First-principles data

Calculations on RbHg2ScTe4 (space group I222) with DFT-PBEsol yield a hole effective mass (harmonic mean over directions) of 1.162 m0.
With DFT (LDA), we obtain for open-framework silicon (Si24) (+0.8% uniaxial strain along [001]) a hole effective mass (harmonic mean over directions) of 0.294 m0. As measured, unstrained Si (Fd-3m) has a hole mass of 0.49 m_e (300 K).
Calculations on SrGeN2O8 (space group C2/m) with hybrid DFT (HSE06) (remark: doubtful) yield a hole effective mass (harmonic mean over directions) of 1.544 m0.
With optB88-vdW, we obtain for C18H14O2S2 (space group P-1) a hole effective mass (harmonic mean over directions) of 1.257 m0.
Calculations on RaSrPd2O6 (space group P3m1) with r²SCAN+D3(BJ) (remark: doubtful) yield a hole effective mass (harmonic mean over directions) of 2.933 m0.
Calculations on a sheet of InCl3 (indium(III) chloride) with DFT (r2SCAN) (remark: doubtful: two programs disagree under PBEsol) yield a hole effective mass (harmonic mean over directions) of 2.068 m0.
With hybrid DFT (HSE06), we obtain for HgHfF6 (space group R-3) (remark: doubtful) a hole effective mass (harmonic mean over directions) of 0.893 m0.
With DFT (r2SCAN), we obtain for Sr3Sc2O6 (space group I4/mmm) a hole effective mass (harmonic mean over directions) of 1.304 m0.